r2SCAN+rVV10 predicts that C20H32O6 [C2] has an effective electron mass at 16° to the a direction of 4.4 m0, an electron effective mass in a direction tilted 16 degrees from the perpendicular to the ab plane of 8.2 m0 and an electron m* (∥ b) of 9.1 m0.
r2SCAN meta-GGA gives CuNb5Rh4 [P4/mmm] a nearest-neighbour Nb–Cu distance of 2.77 Å and a nearest-neighbour Nb–Rh distance of 2.78 Å.
r2SCAN with HSE06 band edges gives CaMg2 on an AlGaN2 (10-10) substrate (remark: this method failed its lab check) an electron barrier height of 1.80 eV and a hole barrier height of 2.38 eV.
r2SCAN meta-GGA predicts that Na6CoS4 [P63mc] has a T_MFA of 12 K and a Weiss temperature of -18 K.
r2SCAN+rVV10 predicts that FNiSe5Si2 [P-1] has a ΔHf of -0.73 eV/atom.
M06-SX predicts that Ca3MoO6 [C2/m] has a computed bandgap energy of 4.33 eV.
r2SCAN+rVV10 predicts that Ti2SbTe2 [R-3m] (remark: metallic, and in good metals electrons carry most of the heat) has a Pugh's ductility index (B/G) of 1.70, a compressional wave velocity of 3.44 km/s, a transverse wave speed cT of 1.97 km/s, a Debye sound velocity vD of 2.19 km/s, a Debye characteristic temperature of 222 K and a κ_min of 0.48 W/(m K).
r2SCAN's bands fitted to HSE06's (with spin-orbit coupling) predicts that GaGe2SbTe6 [R3] (temperature: 600, bands: hse06, carriers: electrons, doping: 19) has a SOC-included HSE06 gap of the input bands of 0.67 eV.
r2SCAN meta-GGA predicts that AuNpO6Rb2 [I4/mmm] has a Rb-site Vzz of -1.00 ×10²¹ V/m², an asymmetry parameter η of the Rb EFG tensor of 0.00, an unsigned quadrupole coupling constant (QCC) of Rb of 3.22 MHz, a highest NQR transition frequency for Rb of 1.61 MHz, a Np-site Vzz of 84.8 ×10²¹ V/m² and an asymmetry parameter η of the Np EFG tensor of 0.00.
r2SCAN meta-GGA predicts that ThB6 (thorium hexaboride) [Pm-3m] has a thorium 6d density of states at the Fermi energy per eV per thorium atom of 0.28, a thorium 5f density of states at the Fermi energy per eV per thorium atom of 0.52 and a boron 2p density of states at the Fermi energy per eV per boron atom of 0.091.
PBEsol+U gives CaF2 (calcium fluoride) [P42/mnm] an orientationally averaged effective hole mass (harmonic average) of 4.556 m0.
r2SCAN meta-GGA predicts that SnBrF [Pnma] (remark: without LO-TO splitting) has a highest Γ-point phonon frequency of 315 cm⁻¹.
r2SCAN with HSE06 band edges gives interstitial lutetium (Lu(i)) in AlLu3O6 [Cmc21] a zero-phonon line for hole capture in charge state +1 of 3.89 eV, a Franck–Condon relaxation energy on hole trapping by the +1 charge state of 1.16 eV, a ⟨ħω⟩ (h⁺ capture, initial q = +1) of 60 meV, a lower bound on the HR factor for hole capture at charge +1 of 19.1, a classical activation barrier to radiationless hole capture at a centre of charge +1 of 1.61 eV and an emission maximum assuming radiative hole capture by a center of charge +1 of 2.73 eV.
HSE06 hybrid DFT predicts that the I-42d CuGaSe2 (110)/F-43m CuBr (110) interface (remark: this method missed its lab check) has a hole barrier from CuGaSe2 into CuBr of 0.15 eV and an electron barrier from CuBr into CuGaSe2 of -0.66 eV.
r2SCAN meta-GGA predicts that Ce3MnGaS7 [P63] (at 600 K) has a median phonon MFP for thermal transport of 23 nm, a median group speed of heat-conducting phonon modes of 2.4 km/s and a thermal-conductivity-weighted median phonon lifetime of 7.2 ps.
GGA-PBEsol predicts that trigonal barium disilicide [P-3m1] ([0001], [1-100] shear strain component = +5.4%) has a min. optical phonon freq. at Γ (imag. as negative) of 120.3 cm⁻¹, a λ of 0.444 and an electron MFP at 300 K of 7.374 nm.
r2SCAN meta-GGA gives Co2Pt5Ni5 [C2/m] an average DOS within approximately ±0.4 eV of the Fermi level of 0.960 states/eV per atom, a spin polarization near the Fermi level of -62.07 % and a max. atomic spin moment ms of 2.153 Bohr magnetons.
r2SCAN meta-GGA gives Cu2S4ScTi [P3m1] a calculated density of 4.13 g/cm³, a cohesive energy of 4.81 eV/atom and an electronic DOS g(EF) of 0.048 per eV per atom.
r2SCAN meta-GGA predicts that chalcopyrite MgSb2Sn has a slope of Eg(T) at T = 300 K of -0.41 meV/K, a zero-point motion correction to the bandgap of -42 meV, an Eg(300 K) − Eg(static lattice) of -138 meV, a ΔEg (0 K → 300 K) of -96 meV and a ⟨ε∞⟩ of 11.90.
r2SCAN meta-GGA gives MgAu8In2 [Immm] a ħω_p (intraband, unscreened) of 6.64 eV, a lowest bare plasma energy over all polarisations of 6.03 eV, a −ε′/ε″ (633 nm) of 1.7, an αs (opaque sample) of 21 %, a VLT (10 nm film) of 35 % and a width of the hyperbolic region of 0.00 eV.
r2SCAN+rVV10 shifted to the HSE06 gap gives HfS5Y2 [Cmcm] a long-wavelength refractive index of 2.38, a high-frequency relative permittivity of 5.65, a refractive index at 589 nm of 2.54, a static electronic birefringence of 0.092, a birefringence at 589 nm of 0.118 and a Vd of 11.
r2SCAN meta-GGA gives MgPt6Rh [P4/mmm] a Fermi-level density of states of 1.16 per eV per atom.
r2SCAN meta-GGA gives CaGeSn [P3m1] a ΔHf of -0.51 eV/atom.
r2SCAN+U predicts that CuFe2V3O12 [P-1] has an energy above the hull (EAH) of 66 meV per atom and a calculated density of 3.70 g/cm³.